Calculated properties

compound & symmetry & theory & remark & energy of mixing from AgBr and KBr in the Fm-3m structure [meV/atom] \\
\hline
K$_{3}$AgBr$_{4}$ & No. 221 & PET-OMAD-S (machine-learned potential) & doubtful: the cell and its end members may not have kept one structure & 72.24 \\